Calculated properties

crystal	space group	system	theory	remark	result
Th6Mn23-type Fe23Y6	Fm-3m	-	r2SCAN with spin–orbit coupling	-	orbital moments (spins along a, Y) -0.003 μB
Bi4La3Y	Cmmm	-	PBEsol	-	density of states within about 0.2 eV of the Fermi level 0.151 states/eV per atom
Ba2SnZn	Fm-3m	119Sn Mössbauer spectroscopy	r2SCAN	-	isomer shift against CaSnO3 or SnO2 (Sn) 2.05 mm/s; quadrupole splitting (Sn) 0.00 mm/s
As2La6SiTe3	C2/m	-	r2SCAN+rVV10	-	colour CIELAB (L*) 61; colour CIELAB (a*) -5; colour CIELAB (b*) -5; colour CIELAB (C*) 7
InNa2PdPt	Imm2	-	r2SCAN+rVV10	with spin-orbit coupling	energy above competing phases 97 meV/atom
Rb2Au3Sb4	Fmmm	-	r2SCAN	-	energy of formation -0.32 eV per atom
ordered In0.5Al0.5Sb	R3m	substitutional Si impurity at the Al site (Si_Al)	r2SCAN+rVV10 with HSE06 band edges	-	transition level above valence band (+1/0) 0.99 eV; transition level below conduction band (+1/0) 0.17 eV
Ga15In2Zn2	R-3m	-	r2SCAN	-	energy of formation 0.14 eV per atom